DFT results

SrP<sub>2</sub>Cr<sub>2</sub>O<sub>8</sub> in P1 by PBE+U (remark: another spin order may be lower) -> net magnetic moment 8.00 μB per formula unit
Ba<sub>15</sub>Ni<sub>2</sub>P<sub>2</sub> in Immm by r2SCAN meta-GGA -> net magnetic moment 0.89 μB per formula unit
Na4V2(PO4)3 in R-3c by r2SCAN meta-GGA (remark: the magnetic order is undecided) -> net magnetic moment 5.00 μB per formula unit
TiNi<sub>2</sub>Rh in P4/mmm by r2SCAN meta-GGA -> net magnetic moment 0.7 μB per formula unit
CaMg<sub>3</sub>AlO<sub>4</sub>N in R3m by r2SCAN meta-GGA -> net magnetic moment 0.00 μB per formula unit
gadolinium orthoaluminate perovskite in Pnma by DFT-LDA (remark: in its own antiferromagnetic order) -> net magnetic moment 0.00 μB per formula unit
yttrium chromate(V) (YCrO<sub>4</sub>) in I4<sub>1</sub>/a by r2SCAN meta-GGA (remark: the magnetic order is undecided) -> net magnetic moment 1.00 μB per formula unit
Li2TlN in Fm-3m by r2SCAN meta-GGA -> net magnetic moment 0.00 μB per formula unit
Au2RuF8 in P-1 by r²SCAN+rVV10 -> net magnetic moment 0.00 μB per formula unit
Gd<sub>5</sub>Pd<sub>2</sub>O<sub>12</sub> in C2/m by r2SCAN meta-GGA -> net magnetic moment 34.00 μB per formula unit
Co<sub>4</sub>Pd<sub>3</sub>Pt in R-3m by r2SCAN meta-GGA -> net magnetic moment 8.99 μB per formula unit
MnPtF<sub>6</sub> in R-3 by r²SCAN+U -> net magnetic moment 0.00 μB per formula unit
Hg1212 (Hg1212) by r2SCAN meta-GGA -> net magnetic moment 0.00 μB per formula unit
Ba<sub>2</sub>TaO<sub>4</sub> in I4/mmm by r2SCAN meta-GGA -> net magnetic moment 0.00 μB per formula unit
Ta<sub>2</sub>VO<sub>6</sub> in P4<sub>2</sub>/mnm by r²SCAN+U+rVV10 -> net magnetic moment 0.00 μB per formula unit
Ba<sub>3</sub>TaAs<sub>5</sub> in P6<sub>3</sub>/m by r2SCAN meta-GGA -> net magnetic moment 0.00 μB per formula unit
Y<sub>2</sub>ZnTe in Cmcm by r2SCAN meta-GGA (remark: the magnetic order is undecided) -> net magnetic moment 0.4 μB per formula unit
cadmium ferrite (CdFe<sub>2</sub>O<sub>4</sub>) by r2SCAN meta-GGA (remark: in its own antiferromagnetic order) -> net magnetic moment 0.00 μB per formula unit
Mn<sub>2</sub>C in I4/mcm by rev-vdW-DF2 (remark: another spin order may be lower) -> net magnetic moment 0.56 μB per formula unit
HfMnZn<sub>2</sub> in P-6m2 by r2SCAN meta-GGA -> net magnetic moment 2.01 μB per formula unit
La2CuVS6 in Fm-3m by GGA-PBEsol (remark: another spin order may be lower) -> net magnetic moment 0.72 μB per formula unit
TlCdBr<sub>3</sub> in Pnma by r²SCAN+rVV10 -> net magnetic moment 0.00 μB per formula unit
KV<sub>8</sub>O<sub>20</sub> in Pmm2 by r²SCAN+U (remark: the magnetic order is undecided) -> net magnetic moment 1.00 μB per formula unit
Ni<sub>7</sub>AlS<sub>16</sub> in R-3 by r2SCAN meta-GGA (remark: the magnetic order is undecided) -> net magnetic moment 1.89 μB per formula unit